First-principles data

We ran r²SCAN-L on Nb2CSe2 in C2/m, #12 and found that its density of states within about 0.4 eV of the Fermi level is 0.265 states/eV per atom.

We ran HSE06 on C7H19Cl2CuN3 in P-1, #2 and found that its computed band gap is 3.38 eV.

We ran r2SCAN on Li2TiO3 in Cmmm, #65 (fixed Li2ZrO3 cell) and found that its lowest optical phonon at the zone centre (negative if imaginary) is -359.7 cm⁻¹.

We ran HSE06 on the (110) Sr3Cu4Al2 surface in C2/m, #12 (16.0 Å thick film) (remark: doubtful: it includes the strain energy of another functional's geometry) and found that its surface energy is 0.92 J/m².

We ran r²SCAN+rVV10 on C2H6Br2S in P2_1/c, #14 and found that its formation energy is -0.20 eV per atom.

We ran perturbation theory (r²SCAN) on AuS in C2/m, #12 (temperature: 600, bands: hse06, carriers: holes, doping: 19) and found that its electronic permittivity, as AMSET was given it is 11.0.

We ran r2SCAN on the (101) Cd2OSe surface in I-42d, #122 (top layer half a layer of Cd, then Se, from the bulk band edges) and found that its surface electron affinity is 5.55 eV.

When holes in MgZnTe2 in Pmn2_1, #31 is calculated with HSE06 + spin-orbit coupling, the Seebeck coefficient at 900 K (doping 1e+18 per cm³) is 645 μV/K, the Seebeck coefficient at 900 K (doping 1e+19 per cm³) is 447 μV/K, the Seebeck coefficient at 900 K (doping 1e+20 per cm³) is 254 μV/K and the Seebeck coefficient at 900 K (doping 1e+21 per cm³) is 92 μV/K.